Computed values

| Compound | Space group | Theory | Remark | Result |
|---|---|---|---|---|
| EuCoAl | Pnma | PBE+U | another spin order may be lower | total magnetic moment per formula unit 6.97 Bohr magnetons |
| MnCo2Al | P4/mmm | AM05+SOC | other calculations of this phase find no net moment | magnetic moment 4.07 μB/formula unit |
| calcite-type gallium orthoborate | - | r²SCAN+rVV10 | - | net moment 0.00 μB/formula unit |
| Sn2Cr3Se8 | C2/m | M06-SX | other calculations of this phase find no net moment | magnetic moment per formula unit 8.80 μB |
| BiGa2O5 | Pc | HSE06+D3 | - | net magnetic moment 0.00 μB per formula unit |
| Cd3BeSe4 | P-43m | HSE06+D3 | - | total magnetic moment per formula unit 0.00 μB |
| BaPF | P21/m | DFT-r2SCAN | - | total magnetic moment 0.00 μB per formula unit |
| PbTiSe2 | R-3m | DFT-r2SCAN | the magnetic order is undecided | magnetic moment per formula unit 0.00 μB |
| Cs2P4O11 | P21212 | DFT-HSE06 | - | total spin moment 0.00 μB/formula unit |
| Sr2NiO4 | Fd-3m | MS1 | - | magnetic moment 2.00 μB/formula unit |
| Ca3Zr2O7 | Cmcm | r²SCAN+rVV10 | - | magnetic moment 0.00 μB per formula unit |
| GdSc3(BO3)4 | R32 | DFT-r2SCAN | - | magnetic moment 7.0 μB per formula unit |